DFT results

monoclinic SrGe2F6 (110) in C2/m (top layer F, then Ge, from the bulk band edges) was studied in r2SCAN+rVV10, where its surface electron affinity χ equals 2.32 eV.